Simulation summary

| Formula | Symmetry | Method | Result |
|---|---|---|---|
| NiAuGa2Te4 | I-4 | r2SCAN+rVV10 | sizes of spin moments (with spin-orbit coupling, Ni) 0.65 μB |
| monoclinic Fe2Ni8Ir | C2/m | r2SCAN meta-GGA | sizes of spin moments (with spin-orbit coupling, Fe) 3.12 μB; sizes of spin moments (with spin-orbit coupling, Ni) 0.79 μB; sizes of spin moments (with spin-orbit coupling, Ir) 0.58 μB; net spin moment (with spin-orbit coupling) 12.37 μB per formula unit |
| VW3(PO4)6 | P1 | r2SCAN+U | sizes of spin moments (with spin-orbit coupling, V) 1.54 μB; sizes of spin moments (with spin-orbit coupling, W) 0.43 μB; net spin moment (with spin-orbit coupling) 4.87 μB per formula unit |
| monoclinic Rb2AgU2S6 | C2/m | r2SCAN+rVV10 | sizes of spin moments (with spin-orbit coupling, U) 1.42 μB; net spin moment (with spin-orbit coupling) 2.79 μB per formula unit |